## InRh₂P (space group Pmmn, orthorhombic)
r²SCAN results
formation energy: -0.7 eV per atom